DFT results

I-42d CuAlTe2(110) on F-43m CuI(110) / r2SCAN+rVV10 with HSE06 band edges (remark: not checked against measurements) / valence band discontinuity ΔE_v (positive if higher in CuAlTe₂) 0.44 eV / conduction band discontinuity ΔE_c (positive if higher in CuAlTe₂) -0.01 eV
CdSnAs₂(110) [I-42d]/InAs(110) [F-43m] interface / r2SCAN+rVV10 (remark: not checked against measurements) / valence band discontinuity ΔE_v (positive if higher in CdSnAs₂) 0.02 eV / conduction band discontinuity ΔE_c (positive if higher in CdSnAs₂) -0.01 eV
MgGeAs₂(110) [I-42d]/AlInP₂(100) [P-4m2] [zincblende (110)] interface / HSE06 (remark: not checked against measurements) / valence band discontinuity ΔE_v (positive if higher in MgGeAs₂) 0.32 eV / conduction band discontinuity ΔE_c (positive if higher in MgGeAs₂) -0.34 eV
MgS(100) [Fm-3m]/Ba₂ZnN₂(001) [I4/mmm] interface / r2SCAN+rVV10 with HSE06 band edges / valence band discontinuity ΔE_v (positive if higher in MgS) -2.63 eV / conduction band discontinuity ΔE_c (positive if higher in MgS) 0.02 eV
PbI₂(0001) [P6₃mc] [4H polytype]/SnSe(100) [Pnma] interface / r2SCAN+rVV10 with HSE06 band edges / valence band discontinuity ΔE_v (positive if higher in PbI₂) -1.80 eV / conduction band discontinuity ΔE_c (positive if higher in PbI₂) -0.583 eV
Fm-3m KH(100) on Pm-3m BaSnO3(110), fit 2 / r2SCAN+rVV10 with HSE06 band edges / valence band discontinuity ΔE_v (positive if higher in KH) 1.83 eV / conduction band discontinuity ΔE_c (positive if higher in KH) 3.75 eV
CaF₂(111) [Fm-3m]/GeTe(11-20) [R3m] interface / r2SCAN+rVV10 with HSE06 band edges / valence band discontinuity ΔE_v (positive if higher in CaF₂) -5.50 eV / conduction band discontinuity ΔE_c (positive if higher in CaF₂) 3.29 eV
KCl(100) [Fm-3m]/CsO(010) [Immm] interface / r2SCAN+rVV10 with HSE06 band edges / valence band discontinuity ΔE_v (positive if higher in KCl) -3.58 eV / conduction band discontinuity ΔE_c (positive if higher in KCl) -0.210 eV
InSb(110) [F-43m]/Sr₃SiO₅(101) [P4/ncc] interface / r2SCAN+rVV10 with HSE06 band edges / valence band discontinuity ΔE_v (positive if higher in InSb) 3.02 eV / conduction band discontinuity ΔE_c (positive if higher in InSb) -2.50 eV
P41212 SiO2(001) on Pnma LaBO3(101) / r2SCAN+rVV10 with HSE06 band edges / valence band discontinuity ΔE_v (positive if higher in SiO₂) -0.275 eV / conduction band discontinuity ΔE_c (positive if higher in SiO₂) 0.547 eV
XeF₄(10-2) [P2₁/c]/BiScO₃(010) [Cc] interface / r2SCAN+rVV10 with HSE06 band edges / valence band discontinuity ΔE_v (positive if higher in XeF₄) -1.24 eV
YNiBi(100) [F-43m]/BaTiO₃(100) [Amm2] interface / r2SCAN+rVV10 with HSE06 band edges / valence band discontinuity ΔE_v (positive if higher in YNiBi) 3.62 eV / conduction band discontinuity ΔE_c (positive if higher in YNiBi) 0.33 eV
BaBr₂(001) [Pnma]/ZrO₂(111) [Fm-3m] interface / r2SCAN+rVV10 with HSE06 band edges / valence band discontinuity ΔE_v (positive if higher in BaBr₂) 1.04 eV / conduction band discontinuity ΔE_c (positive if higher in BaBr₂) 1.23 eV
NaCl(100) [Fm-3m]/SrTiO₃(100) [Pm-3m] interface / r2SCAN+rVV10 with HSE06 band edges / valence band discontinuity ΔE_v (positive if higher in NaCl) -0.109 eV / conduction band discontinuity ΔE_c (positive if higher in NaCl) 3.24 eV
Si₃N₄(10-10) [P6₃/m]/MgBe₂N₂(0001) [P-3m1] interface / r2SCAN+rVV10 with HSE06 band edges / valence band discontinuity ΔE_v (positive if higher in Si₃N₄) -0.99 eV / conduction band discontinuity ΔE_c (positive if higher in Si₃N₄) -0.63 eV
P42/nmc HfO2(101) on R-3m KTbS2(0001) / r2SCAN+rVV10 with HSE06 band edges (remark: 4f levels left out) / valence band discontinuity ΔE_v (positive if higher in HfO₂) -5.36 eV / conduction band discontinuity ΔE_c (positive if higher in HfO₂) -2.20 eV